Computed values

B2 RuGa (Pm-3m) / HSE06 / unit-cell volume 26.78 Å³ / number of formula units Z 1
calcite-type InBO₃ / r²SCAN+rVV10 / unit cell volume (hexagonal axes) 312.0 Å³ / number of atoms in the cell 30
1T-TiSe₂ / rev-vdW-DF2 / cell volume V 64.44 Å³ / number of formula units Z 1
BaPt₂Cu₂ (I4/mmm) / HSE06 / unit cell volume 201.1 Å³ / number of formula units Z 2